With r²SCAN+DMFT at 600 K with a fixed double counting, we obtain for WMnIr2 (Pmm2) (double counting: fixed, bands: r2scan, kelvin: 600) a percentage of magnetic-ion-derived states at the poorer edge of the DMFT gap E$_{g}$, reported as 0 if E$_{g}$ is zero or set by a wide band of 0.00 %.
With DFT-r2SCAN, we obtain for Cm$_{3}$Ta$_{2}$N$_{6}$ (I4/mmm) an enthalpy of formation of -1.50 eV atom⁻¹.
With DFT-PBEsol, we obtain for KAuS (Pnma) (remark: without LO-TO splitting) an ω$_{max}$(Γ) of 342 1/cm.
Calculations on LiCu$_{2}$TaSeS$_{3}$ (C2) with DFT-PBEsol (remark: doubtful) yield a conduction-band effective mass of 1.03 mₑ.
With DFT-r2SCAN, we obtain for stibivanite (Sb$_{2}$VO$_{5}$) (C2/c) (spins antiparallel between neighbouring (001) planes) a largest local magnetic moment (spin contribution) of 0.997 μB and an energy relative to the ferromagnetically initialized configuration of -6.98 meV per V atom.
With r²SCAN, for the best-conducting or the mean polarisation, we obtain for SrZn5 (P6/mmm) (remark: above a zero of ε1 at 1.42 eV that is too damped to count) a lowest plasmon energy ħω_p (highest-conductivity or averaged polarization) of 11.60 eV.
With DFT-r2SCAN, we obtain for YRuSn$_{2}$ (Cmcm) a DOS(E$_{F}$) (with SOC) of 0.38 per eV per atom.
Calculations on Ru4CoPtAl6 (P4/mmm) (+1% biaxial strain in the (001) plane) with AM05 yield a density of states within about 0.4 eV of the Fermi energy of 0.633 states/eV per atom.